First-principles data

AgInTe2 (No. 4) / DFT-LDA / conventional cell volume (16 atoms): 524.8 Å³ / volume per atom: 32.80 Å³